Computed values

Within r2SCAN+U, TlPuO4 (space group P21/c) is found to have a net magnetic moment of 0.00 μB/formula unit.
low-temperature 4H-strontium manganite was studied in hybrid DFT (HSE06), where its net magnetic moment equals 0.00 μB/formula unit.
Within DFT (r2SCAN), TiNb₂O₇ (titanium niobium oxide) (space group Cm) is found to have a net magnetic moment of 0.00 μB/formula unit.
Within r2SCAN+U+rVV10, the thallium nickel chloride TlNiCl₃ (space group R-3m) is found to have a net magnetic moment of 0.00 μB/formula unit.
Within optB86b-vdW, Sr₃As₂S₆ (space group C2/c) is found to have a net magnetic moment of 0.00 μB/formula unit.
Within DFT (r2SCAN), Hf2Cu2Ga3 (space group Cmcm) is found to have a net magnetic moment of 0.00 μB/formula unit.
Within DFT (r2SCAN), Li₂Mg₂SiTe (space group R-3m) is found to have a net magnetic moment of 0.00 μB/formula unit.
Within r2SCANh, Mo₂As₂O₉ (space group Pbcn) is found to have a net magnetic moment of 0.00 μB/formula unit.
Within DFT (r2SCAN), Ta₆Mo₂FeBe₃ intermetallic (space group P-3m1) is found to have a net magnetic moment of 0.00 μB/formula unit.
PuAl₂ intermetallic (space group Cmmm) was studied in DFT-PBEsol, where its net magnetic moment equals 0.00 μB/formula unit.
W₄IrAl₂ intermetallic (space group I4/mmm) was studied in SCAN, where its net magnetic moment equals 0.00 μB/formula unit.
PtSi2O5 (space group Pnma) was studied in hybrid DFT (HSE06), where its net magnetic moment equals 0.00 μB/formula unit.